[r2SCAN] InNaGe2Cl8 in P-1: E_g (r2SCAN, no SOC) = 3.16 eV
[r²SCAN+U] α-iron(III) oxide: single-axis rms displacement u_rms (Fe, 298 K) = 0.063 angstrom, single-axis rms displacement u_rms (O, 298 K) = 0.070 angstrom
[HSE06+SOC] IrSnCuS4 in Imma, conduction electrons: Seebeck coefficient α for a doping density of 1e+18/cm³ at 600 K = -489 μV/K, Seebeck coefficient α for a doping density of 1e+19/cm³ at 600 K = -295 μV/K, Seebeck coefficient α for a doping density of 1e+20/cm³ at 600 K = -127 μV/K
[r2SCAN] sodium nickelate in Pmmn: mean density of states in a window of roughly ±0.2 eV centred on E_F = 0.237 states/eV per atom